Computed values

Calculations on GaAlNAs (P2221) (+1% biaxial strain in the (010) plane) with GGA-PBEsol yield a computed band gap of 0.00 eV.